First-principles data

## monoclinic CoNi₂Si₃ (cobalt nickel silicide) [P2₁/m, No. 11]
PET-OMat-S (machine-learned potential) results
volume of the conventional unit cell: 138.0 Å³
number of atoms in the cell: 12

## RbKPtI6 [F-43m]
PW91 results
volume of the conventional unit cell (36 atoms): 1506 Å³

## orthorhombic MoWN₄ (molybdenum tungsten nitride) [Pmm2, No. 25]
DFT-r2SCAN results
unit cell volume: 56.92 Å³
number of formula units Z: 1

## CoCu [P3m1]
MACE-MPA-0 (machine-learned potential) results
unit-cell volume: 45.70 Å³
number of atoms in the cell: 4